We ran hybrid DFT (HSE06) on In$_{6}$P$_{4}$SbAs in Cm, No. 8 and found that its conventional cell volume is 662.0 Å³, its number of atoms in the cell is 24 and its volume per atom is 27.58 Å³.
We ran TM on D022 TaAl3 in I4/mmm and found that its conventional cell volume is 124.0 Å³ and its number of atoms in the cell is 8.
When K$_{2}$TaNbO$_{6}$ in Fm$\bar{3}$m, No. 225 is calculated with hybrid DFT (HSE06), the conventional cell volume is 505.9 Å³ and the number of formula units Z is 4.
When Nb2Au in P4/nmm is calculated with r2SCAN+SOC, the conventional cell volume (6 atoms) is 106.6 Å³.
When Sr$_{2}$Pd$_{7}$Al$_{12}$ in P$\bar{6}$, No. 174 is calculated with DFT (r2SCAN), the conventional cell volume is 363.3 Å³, the number of atoms in the cell is 21 and the volume per atom is 17.30 Å³.
When Sr$_{4}$RhAg$_{3}$ in Pmm2, No. 25 is calculated with DFT (r2SCAN), the conventional cell volume is 239.1 Å³, the number of atoms in the cell is 8 and the volume per atom is 29.89 Å³.
When ScPd$_{2}$In$_{4}$ in P4/mmm, No. 123 is calculated with DFT (r2SCAN), the conventional cell volume is 142.9 Å³, the number of formula units Z is 1 and the volume per atom is 20.42 Å³.
When ZrTiS$_{2}$Se$_{2}$ in P3m1, No. 156 is calculated with PBE+D3(BJ), the conventional cell volume is 126.5 Å³, the number of atoms in the cell is 6 and the volume per atom is 21.09 Å³.
When LiGaSi$_{2}$O$_{6}$ in Aea2, No. 41 is calculated with DFT (r2SCAN), the conventional cell volume (40 atoms) is 520.4 Å³.
We ran DFT (PBEsol) on Zn$_{2}$SnGeO$_{6}$ in R3, No. 146 and found that its conventional cell volume (hexagonal axes) is 312.8 Å³ and its number of atoms in the cell is 30.
We ran DFT (PBEsol) on manganese sulfide in Cmc2$_{1}$, No. 36 and found that its conventional cell volume (8 atoms) is 155.5 Å³.
When TlCu$_{2}$NbS$_{4}$ in Ama2, No. 40 is calculated with DFT (r2SCAN), the conventional cell volume is 748.8 Å³ and the number of formula units Z is 4.